First-principles data

| formula | space group | functional | result |
|---|---|---|---|
| Mg$_3$CuGe$_2$ | Pnma, No. 62 | r²SCAN | nearest-neighbour Cu–Ge distance 2.38 angstrom; nearest-neighbour Mg–Ge distance 2.66 angstrom; nearest-neighbour Mg–Cu distance 2.69 angstrom |
| SrHfN2 | P4/nmm | r²SCAN | ε$_∞$ 5.98; ionic contribution to the dielectric constant 17.2; refractive index 2.45; refractive index anisotropy (Δn) 0.037; below-bandgap Fresnel reflectance 0.176; high-frequency polarizability α$_∞$ 9.93 Å³ per formula unit |